Calculated properties

GGA-PBEsol predicts that VNaCl3 [P63/mmc, no. 194] (remark: not the ground state; doubtful: it relaxed to a cell whose proportions differ from the given one's by over 8%) has a total magnetic moment per formula unit of 2.40 μB.
r2SCAN+rVV10 gives PtPo2I6 [P-1] a total spin moment of 0.00 μB per formula unit.
r²SCAN gives PaC [I41md] a total spin moment of 0.00 μB per formula unit.
r²SCAN predicts that W9C [I4/mmm, no. 139] has a magnetic moment of 0.00 μB per formula unit.
r²SCAN gives Rb3HgClF4 [P4/mmm] a net magnetic moment of 0.00 μB per formula unit.
HSE predicts that γ-silver tungstate [Fd-3m, no. 227] has a total magnetic moment of 0.00 μB/formula unit.
r²SCAN gives KBaB6Se [C2221] a total magnetic moment of 0.00 μB per formula unit.
r²SCAN gives CoNiSi4 [R-3m] a total magnetic moment of 0.00 μB per formula unit.